Calculations on CaPd2F8 (space group C2/m) with HSE06 hybrid DFT yield a magnitude of the largest Pd magnetic moment within atomic spheres of 0.61 μB.
With HSE06 hybrid DFT, we obtain for InMoOF2 (space group P4/mmm) a magnitude of the largest Mo magnetic moment within atomic spheres of 1.59 μB.
Calculations on AgV4O10 (space group P1) with HSE06 hybrid DFT yield a magnitude of the largest V magnetic moment within atomic spheres of 0.65 μB.
With HSE06 hybrid DFT, we obtain for MgMn2Fe2(PO4)4 (space group Pm) a magnitude of the largest Mn magnetic moment within atomic spheres of 4.15 μB, a magnitude of the largest Fe magnetic moment within atomic spheres of 4.01 μB and a magnitude of the largest O magnetic moment within atomic spheres of 0.11 μB.